Computed values

[r2SCAN] La1 Mg2 N4 V1 in #31 (remark: signs depend on the cell's orientation): Pockels coefficient (r33) = 5.03 pm/V, Pockels coefficient (r51) = -2.05 pm/V, Pockels coefficient (r13) = -1.27 pm/V, Pockels coefficient (r42) = -0.82 pm/V, Pockels coefficient (r23) = -0.73 pm/V
[r2SCAN] Al1 Ca3 Na3 P4 in #186 (remark: signs depend on the cell's orientation): Pockels coefficient (r33) = -2.41 pm/V, Pockels coefficient (r13) = 2.21 pm/V, Pockels coefficient (r51) = 1.95 pm/V
[r2SCAN] O6 Pt1 Sr1 Te1 in #149 (remark: signs depend on the cell's orientation): Pockels coefficient (r22) = -0.44 pm/V, Pockels coefficient (r41) = -0.07 pm/V
[r²SCAN and r²SCAN+rVV10] Al2 Te4 Zn1 in #82 (remark: signs depend on the cell's orientation): Pockels coefficient (r41) = -3.17 pm/V, Pockels coefficient (r63) = -3.05 pm/V, Pockels coefficient (r51) = 0.43 pm/V, Pockels coefficient (r13) = 0.34 pm/V
[r²SCAN and r²SCAN+rVV10] P2 Rb3 S8 Sm1 in #4 (remark: signs depend on the cell's orientation): Pockels coefficient (r41) = 0.06 pm/V, Pockels coefficient (r43) = 0.06 pm/V
[r2SCAN] La4 O4 S3 in #38 (remark: signs depend on the cell's orientation): Pockels coefficient (r13) = 2.24 pm/V, Pockels coefficient (r33) = 1.57 pm/V, Pockels coefficient (r51) = 0.89 pm/V, Pockels coefficient (r23) = -0.30 pm/V, Pockels coefficient (r42) = -0.12 pm/V
[r2SCAN] Bi1 Ir1 Se1 in #198 (remark: signs depend on the cell's orientation): Pockels coefficient (r41) = 1.02 pm/V
[r²SCAN and r²SCAN+rVV10] Al1 As1 Cd1 Se1 in #160 (remark: signs depend on the cell's orientation): Pockels coefficient (r33) = -2.51 pm/V, Pockels coefficient (r22) = 1.71 pm/V, Pockels coefficient (r51) = 1.58 pm/V, Pockels coefficient (r13) = 1.23 pm/V
[r2SCAN] Ba1 O5 Ti2 in #5 (remark: signs depend on the cell's orientation): Pockels coefficient (r43) = -10.6 pm/V, Pockels coefficient (r22) = -9.73 pm/V, Pockels coefficient (r61) = -3.53 pm/V, Pockels coefficient (r41) = -2.86 pm/V, Pockels coefficient (r12) = -2.84 pm/V, Pockels coefficient (r32) = -2.61 pm/V
[r2SCAN] Ca4 Ge1 O20 Si3 Ti4 in #1 (remark: signs depend on the cell's orientation): Pockels coefficient (r22) = -31.2 pm/V, Pockels coefficient (r21) = 15.8 pm/V, Pockels coefficient (r62) = 11.9 pm/V, Pockels coefficient (r12) = -11.2 pm/V, Pockels coefficient (r61) = -6.57 pm/V, Pockels coefficient (r11) = 6.40 pm/V
[r2SCAN] Mg1 O5 Si1 Ti1 in #9 (remark: signs depend on the cell's orientation): Pockels coefficient (r33) = -82.0 pm/V, Pockels coefficient (r53) = 38.3 pm/V, Pockels coefficient (r31) = 33.1 pm/V, Pockels coefficient (r13) = -27.9 pm/V, Pockels coefficient (r51) = -17.7 pm/V, Pockels coefficient (r11) = 11.6 pm/V
[r2SCAN] Al1 Ga1 O3 in #155 (remark: signs depend on the cell's orientation): Pockels coefficient (r41) = 0.07 pm/V
[r2SCAN] Zn4V2O9 in P21 (remark: signs depend on the cell's orientation): Pockels coefficient (r32) = 0.36 pm/V, Pockels coefficient (r43) = 0.26 pm/V
[r2SCAN] O1 Zn1 in #160 (remark: signs depend on the cell's orientation): Pockels coefficient (r33) = 4.18 pm/V, Pockels coefficient (r13) = -2.16 pm/V, Pockels coefficient (r51) = -1.91 pm/V, Pockels coefficient (r22) = 1.02 pm/V
[r2SCAN] K6 Mg1 O4 in #186 (remark: signs depend on the cell's orientation): Pockels coefficient (r33) = 1.68 pm/V, Pockels coefficient (r13) = 0.44 pm/V, Pockels coefficient (r51) = -0.43 pm/V
[r2SCAN] La1 Nb1 O6 Ti1 in #5 (remark: signs depend on the cell's orientation): Pockels coefficient (r61) = -0.09 pm/V, Pockels coefficient (r32) = 0.02 pm/V
[r2SCAN] Cd1 Cu2 S1 Se3 Si1 in #8 (remark: signs depend on the cell's orientation): Pockels coefficient (r53) = 0.16 pm/V, Pockels coefficient (r11) = 0.15 pm/V, Pockels coefficient (r62) = 0.02 pm/V, Pockels coefficient (r21) = 0.00 pm/V
[r²SCAN and r²SCAN+rVV10] Mg3 Se2 Te1 in #9 (remark: signs depend on the cell's orientation): Pockels coefficient (r33) = 0.54 pm/V, Pockels coefficient (r11) = -0.34 pm/V, Pockels coefficient (r62) = 0.29 pm/V, Pockels coefficient (r21) = 0.28 pm/V, Pockels coefficient (r42) = -0.25 pm/V, Pockels coefficient (r51) = -0.22 pm/V
[r²SCAN and r²SCAN+rVV10] O7 S1 Te2 in #31 (remark: signs depend on the cell's orientation): Pockels coefficient (r33) = 11.4 pm/V, Pockels coefficient (r23) = 6.80 pm/V, Pockels coefficient (r13) = 4.45 pm/V, Pockels coefficient (r42) = 3.35 pm/V, Pockels coefficient (r51) = -1.15 pm/V
[r2SCAN] SrCaLaSbO6 in Pc (remark: signs depend on the cell's orientation): Pockels coefficient (r62) = -1.08 pm/V, Pockels coefficient (r53) = -1.03 pm/V, Pockels coefficient (r33) = -0.62 pm/V, Pockels coefficient (r21) = -0.42 pm/V
[r2SCAN] Hg1 S2 Zn1 in #8 (remark: signs depend on the cell's orientation): Pockels coefficient (r51) = -3.30 pm/V, Pockels coefficient (r53) = 3.25 pm/V, Pockels coefficient (r33) = -3.00 pm/V, Pockels coefficient (r13) = -1.65 pm/V
[r2SCAN] Ge1 O5 Sr3 in #215 (remark: signs depend on the cell's orientation): Pockels coefficient (r41) = -3.47 pm/V
[r2SCAN] Al1 In1 Mg1 S4 in #82 (remark: signs depend on the cell's orientation): Pockels coefficient (r41) = -2.44 pm/V, Pockels coefficient (r63) = -1.87 pm/V, Pockels coefficient (r51) = -0.81 pm/V, Pockels coefficient (r13) = -0.52 pm/V